| crystal | symmetry | system | functional | remark | result |
|---|---|---|---|---|---|
| MgCu2O3 | Pmmn | C substituting for O (5-fold site), 8.33% C | r²SCAN+D4 | - | density of states N(E) averaged over approximately E_F ± 0.4 eV 0.292 states/eV per atom |
| B₄FeNi₇ | Cmm2 | - | LDA (VWN) | - | density of states N(E) averaged over approximately E_F ± 0.4 eV 0.713 states/eV per atom; spin polarization P close to the Fermi level -9.30 %; largest on-site spin moment 1.416 μB |
| Ba3La3AlGa2Si3 | C2 | - | rVV10 | - | density of states N(E) averaged over approximately E_F ± 0.4 eV 0.772 states/eV per atom |
| Au₄Ga₂La₅Y | I4mm | - | r²SCAN+SOC | doubtful: the average over energy may be far from the value at the Fermi level itself, and can even change the other way | density of states N(E) averaged over approximately E_F ± 0.4 eV 0.746 states/eV per atom |
| VPt2SSe5 | P3m1 | spins alternating (10-10) planes | rVV10 | - | density of states N(E) averaged over approximately E_F ± 0.4 eV 0.465 states/eV per atom; largest on-site spin moment 1.309 μB; ΔE with respect to the FM-initialized state 61.13 meV per V atom |
| CaNi₄O₈ | R3̄m | +1.5% biaxial strain parallel to (0001), zero out-of-plane strain | DFT (PBEsol) | - | density of states N(E) averaged over approximately E_F ± 0.4 eV 0.577 states/eV per atom; spin polarization P close to the Fermi level 28.00 %; largest on-site spin moment 1.329 μB; E(ε) − E(0) 4.968 meV per atom; mean biaxial stress (tension positive) 4.649 GPa |
| MgRhNiIn | F-43m | neutral H interstitial, 32-atom cell | DFT (r2SCAN) | doubtful | density of states N(E) averaged over approximately E_F ± 0.4 eV 0.420 states/eV per atom |
| Fe₉LaY₂ | R3̄m | - | WC | - | density of states N(E) averaged over approximately E_F ± 0.4 eV 1.039 states/eV per atom; spin polarization P close to the Fermi level -24.54 %; largest on-site spin moment 2.249 μB |
| TaVIr6Al4 | I4/mmm | - | DFT (PBEsol) | - | density of states N(E) averaged over approximately E_F ± 0.4 eV 0.373 states/eV per atom; Voigt–Reuss–Hill shear modulus 142.6 GPa; modulus of elasticity (Hill average) 362.5 GPa; maximum phonon frequency at Γ (simulation cell) 400.1 1/cm; TaIr₃Al₂–VIr₃Al₂ mixing energy (P4/mmm endmembers as reference) -2.628 meV per atom; Poisson's ratio ν_H in the Hill approximation 0.272 |
| Al₆Rh₅Ru | Cmmm | - | HSE12 | - | density of states N(E) averaged over approximately E_F ± 0.4 eV 0.097 states/eV per atom |
| Ti₇W₅ | Cmmm | +3% biaxial strain parallel to (001) | DFT (PBEsol) | - | density of states N(E) averaged over approximately E_F ± 0.4 eV 1.423 states/eV per atom; E(ε) − E(0) 20.41 meV per atom; mean biaxial stress (tension positive) 6.819 GPa |
| Al₆CoPd₄Ru | I4/mmm | - | WC | - | density of states N(E) averaged over approximately E_F ± 0.4 eV 0.331 states/eV per atom |
| Pt₄SSe₄Te₃ | Cm | neutral Pt vacancy (V_Pt) (next to 5 Se and 1 Te), 24-site supercell | rVV10 | doubtful: it relaxed to a cell whose proportions differ from the given one's by over 8% | density of states N(E) averaged over approximately E_F ± 0.4 eV 0.432 states/eV per atom |
| Ge₃MoW₄ | I4/mcm | - | hybrid DFT (HSE06) | - | density of states N(E) averaged over approximately E_F ± 0.4 eV 0.449 states/eV per atom |
| CoPt₉Sn₂ | P4/mmm | Al on the Sn site (Al_Sn), on 1 of 4 sublattice sites | DFT (r2SCAN) | not the ground state | density of states N(E) averaged over approximately E_F ± 0.4 eV 0.603 states/eV per atom; spin polarization P close to the Fermi level -8.38 %; cell spin magnetic moment 7.538 μB; largest on-site spin moment 2.426 μB |
| Ir₂Si | Pnma | - | MS1 | - | density of states N(E) averaged over approximately E_F ± 0.4 eV 0.472 states/eV per atom |